Formula, Symmetry, Method, Result
Sr2PdAuN, P4/mmm, DFT (r2SCAN), cell volume V 111.9 Å³; number of formula units Z 1
GeBiTe3, R-3, r2SCAN+D3(BJ), "cell volume V (hexagonal axes, Z = 6) 1018 Å³"
PrScO3, Pnma, DFT (r2SCAN), cell volume V (20 atoms) 263.0 Å³; volume per atom 13.15 Å³
La6Bi2ON, Fm-3m, r2SCAN+rVV10, cell volume V 1042 Å³; number of atoms in the cell 40; volume per atom 26.05 Å³
1T-TaS2, -, r2SCAN+rVV10, cell volume V (3 atoms) 58.38 Å³
Si4Sn3Ge, Pm-3m, DFT (r2SCAN), cell volume V 169.2 Å³; number of formula units Z 1
Mg2Ga2(CN2)5, C2/m, r2SCANh, cell volume V 420.7 Å³; number of formula units Z 2; volume per atom 11.07 Å³
Ba4RuAu, C2/m, DFT (r2SCAN), cell volume V 534.1 Å³; number of atoms in the cell 12
B8 AlP, -, GFN1-xTB (tight binding), cell volume V (4 atoms) 70.21 Å³
La2AlVO6, P2_1/c, r2SCAN+U, cell volume V (Z = 2) 231.0 Å³; volume per atom 11.55 Å³
LiW3Se3, Pmna, DFT (r2SCAN), cell volume V 622.7 Å³; number of atoms in the cell 28; volume per atom 22.24 Å³
NbSbO4, Pna2_1, hybrid DFT (HSE06), cell volume V (Z = 4) 329.8 Å³
CsPdH, Cmcm, DFT (r2SCAN), cell volume V (12 atoms) 319.0 Å³
KCdI3, C2/c, hybrid DFT (HSE06), cell volume V (40 atoms) 1953 Å³; volume per atom 48.83 Å³
NaMnVF6, P312, MACE-MPA-0 (machine-learned potential), cell volume V (9 atoms) 132.6 Å³; volume per atom 14.73 Å³
KLi2As, Pmmn, PBE0-1/3, cell volume V (Z = 2) 184.1 Å³
YMoN3, P2_1/m, PET-OMat-S (machine-learned potential), cell volume V (Z = 2) 155.5 Å³; volume per atom 15.55 Å³
ZrTiN2, C2, DFT (r2SCAN), cell volume V 347.6 Å³; number of formula units Z 8
Hf3Nb5N8, Amm2, DFT (r2SCAN), cell volume V 354.9 Å³; number of formula units Z 2
Li3NO4, Pnma, DFT (LDA), cell volume V 272.6 Å³; number of formula units Z 4; volume per atom 8.518 Å³
SrH2, Fm-3m, DFT (r2SCAN), cell volume V 201.2 Å³; number of formula units Z 4
Ba2ZrSnO6, P4/mmm, DFT-PBEsol, cell volume V 143.1 Å³; number of atoms in the cell 10
LiCuIn4P2S4, Pmn21, DFT (r2SCAN), cell volume V 555.4 Å³; number of atoms in the cell 24
Ta3B4, Immm, DFT (r2SCAN), cell volume V (14 atoms) 144.2 Å³